DFT results

| formula | space group | functional | MLIP highest zone-center phonon frequency without the non-analytical correction [cm-1] | MLIP-predicted frequency of the softest cell-doubling mode (negative for an unstable mode) [cm-1] | MLIP maximum phonon frequency [cm-1] |
|---|---|---|---|---|---|
| rhombohedral Sn5C | R-3m | PET-OMat, harmonic, on a structure that the potential relaxed and DFT didn't | 1714 | -69 | 1735 |